Computed values

Q: What does r2SCAN+rVV10 give for Na₈HfSb₄ [Fd3̄m]?
A: The isochoric heat capacity (50 K) is 142 J/(mol K), the isochoric heat capacity (100 K) is 248 J/(mol K), the isochoric heat capacity (200 K) is 302 J/(mol K), the isochoric heat capacity (298 K) is 313 J/(mol K), the isochoric heat capacity (600 K) is 321 J/(mol K) and the isochoric heat capacity (1000 K) is 324 J/(mol K).

Q: What does DFT (r2SCAN) give for SrTeO₄ [Pbcn]?
A: The isochoric heat capacity (50 K) is 22.2 J/(mol K), the isochoric heat capacity (100 K) is 51.6 J/(mol K), the isochoric heat capacity (200 K) is 90.6 J/(mol K), the isochoric heat capacity (298 K) is 112.8 J/(mol K), the isochoric heat capacity (600 K) is 138.0 J/(mol K) and the isochoric heat capacity (1000 K) is 145.2 J/(mol K).

Task: estimate the DFT (r2SCAN) result for CaAl₂As₂O₇ [R32].
Answer: isochoric heat capacity (50 K) 36 J/(mol K), isochoric heat capacity (100 K) 92 J/(mol K), isochoric heat capacity (200 K) 168 J/(mol K), isochoric heat capacity (298 K) 215 J/(mol K), isochoric heat capacity (600 K) 270 J/(mol K) and isochoric heat capacity (1000 K) 288 J/(mol K)

Q: What does r2SCAN+U give for Ba4Mn3ScO12 [R-3m]?
A: The isochoric heat capacity (50 K) is 76 J/(mol K), the isochoric heat capacity (100 K) is 182 J/(mol K), the isochoric heat capacity (200 K) is 328 J/(mol K), the isochoric heat capacity (298 K) is 402 J/(mol K), the isochoric heat capacity (600 K) is 470 J/(mol K) and the isochoric heat capacity (1000 K) is 488 J/(mol K).

Task: estimate the r2SCAN+rVV10 result for BaTm₂Se₄ [Pnma].
Answer: isochoric heat capacity (50 K) 74.9 J/(mol K), isochoric heat capacity (100 K) 134.4 J/(mol K), isochoric heat capacity (200 K) 162.4 J/(mol K), isochoric heat capacity (298 K) 169.4 J/(mol K), isochoric heat capacity (600 K) 172.9 J/(mol K) and isochoric heat capacity (1000 K) 174.3 J/(mol K)

Task: estimate the r2SCAN+rVV10 result for Ba₂YInSe₅ [Cmc2₁].
Answer: isochoric heat capacity (50 K) 100.8 J/(mol K), isochoric heat capacity (100 K) 172.8 J/(mol K), isochoric heat capacity (200 K) 208.8 J/(mol K), isochoric heat capacity (298 K) 216.9 J/(mol K), isochoric heat capacity (600 K) 222.3 J/(mol K) and isochoric heat capacity (1000 K) 224.1 J/(mol K)

Q: What does DFT (r2SCAN) give for NbMnGe [P6̄2m]?
A: The isochoric heat capacity (50 K) is 14.1 J/(mol K), the isochoric heat capacity (100 K) is 41.4 J/(mol K), the isochoric heat capacity (200 K) is 63.0 J/(mol K), the isochoric heat capacity (298 K) is 69.3 J/(mol K), the isochoric heat capacity (600 K) is 73.5 J/(mol K) and the isochoric heat capacity (1000 K) is 74.4 J/(mol K).

Q: What does DFT (r2SCAN) give for cubic Laves phase ZrFe₂?
A: The isochoric heat capacity (50 K) is 12.3 J/(mol K), the isochoric heat capacity (100 K) is 40.8 J/(mol K), the isochoric heat capacity (200 K) is 63.3 J/(mol K), the isochoric heat capacity (298 K) is 69.3 J/(mol K), the isochoric heat capacity (600 K) is 73.5 J/(mol K) and the isochoric heat capacity (1000 K) is 74.4 J/(mol K).

Q: What does DFT (r2SCAN) give for AgSbF₆ [R3̄]?
A: The isochoric heat capacity (50 K) is 58.4 J/(mol K), the isochoric heat capacity (100 K) is 99.2 J/(mol K), the isochoric heat capacity (200 K) is 144.0 J/(mol K), the isochoric heat capacity (298 K) is 166.4 J/(mol K), the isochoric heat capacity (600 K) is 189.6 J/(mol K) and the isochoric heat capacity (1000 K) is 196.0 J/(mol K).

Task: estimate the DFT (r2SCAN) result for AlCr3VS8 [R3m].
Answer: isochoric heat capacity (50 K) 39 J/(mol K), isochoric heat capacity (100 K) 129 J/(mol K), isochoric heat capacity (200 K) 240 J/(mol K), isochoric heat capacity (298 K) 281 J/(mol K), isochoric heat capacity (600 K) 312 J/(mol K) and isochoric heat capacity (1000 K) 320 J/(mol K)

Task: estimate the r2SCAN+rVV10 result for Cu₃(SeO₃)₂Br₂ [C2/m].
Answer: isochoric heat capacity (50 K) 78 J/(mol K), isochoric heat capacity (100 K) 147 J/(mol K), isochoric heat capacity (200 K) 221 J/(mol K), isochoric heat capacity (298 K) 260 J/(mol K), isochoric heat capacity (600 K) 303 J/(mol K) and isochoric heat capacity (1000 K) 316 J/(mol K)

Task: estimate the r2SCAN+rVV10 result for ZrGeSe₃S [Cmc2₁].
Answer: isochoric heat capacity (50 K) 42.6 J/(mol K), isochoric heat capacity (100 K) 91.8 J/(mol K), isochoric heat capacity (200 K) 128.4 J/(mol K), isochoric heat capacity (298 K) 139.2 J/(mol K), isochoric heat capacity (600 K) 147.0 J/(mol K) and isochoric heat capacity (1000 K) 148.8 J/(mol K)